| Formula | Space group | Method | Remark | Piezoelectric charge constant (d22) [pC/N] |
|---|---|---|---|---|
| KZnSb | P-6m2 | r²SCAN+rVV10 and r²SCAN | signs depend on the cell's orientation | -2.6 |